Within DFT (r2SCAN), Zn4Au2Ag5 (C2/m) is found to have a mean interband ε2 from 800 to 2500 nm of 37.

Within DFT (r2SCAN), MoVB4 (Immm) is found to have a mean interband ε2 from 800 to 2500 nm of 57.